Q: What does PET-OMAD-S (machine-learned potential) give for ordered In₀.₃₇₅Al₀.₅Ga₀.₁₂₅As (space group Amm2)?
A: The unit cell volume is 791.6 Å³, the number of atoms in the cell is 32 and the volume per atom is 24.74 Å³.

Task: estimate the PBEsol result for Zr3CuN (space group Cmcm).
Answer: unit cell volume 322.2 Å³ and number of formula units Z 4

Task: estimate the r²SCAN result for DyMnGa (space group P-62m).
Answer: unit cell volume (9 atoms) 184.0 Å³

Task: estimate the PET-OMAD-S (machine-learned potential) result for Sn₇S₂Se₂Te₃ (space group C2/m).
Answer: unit cell volume (28 atoms) 769.1 Å³

Task: estimate the r²SCAN result for intermetallic Ba₅In (space group P4/mmm).
Answer: unit cell volume (Z = 1) 342.1 Å³

Q: What does r²SCAN give for intermetallic Ta₄Ni (space group I4/m)?
A: The unit cell volume (10 atoms) is 166.7 Å³ and the volume per atom is 16.67 Å³.

Task: estimate the r2SCANh result for Cu₂InBSe₄ (space group I4̄).
Answer: unit cell volume 328.6 Å³ and number of formula units Z 2

Q: What does PBEsol give for rock-salt indium(III) nitride (space group Fm3̄m)?
A: The unit cell volume (8 atoms) is 100.7 Å³ and the volume per atom is 12.59 Å³.